Computed values

- WRu2Ni (space group I4/mmm, tetragonal): SevenNet-0 (machine-learned potential) c44 87.22 GPa, ν (Hill average) 0.412, aggregate compressional wave velocity V_P 5.152 km s⁻¹, aggregate shear-wave velocity V_S 1.991 km s⁻¹, θ_D from elastic constants 280.9 K
- Ga2B2P3Sb (space group R3m, rhombohedral), (0001) in-plane biaxial strain of +3%: DFT (r2SCAN) electron effective mass 0.19 m_e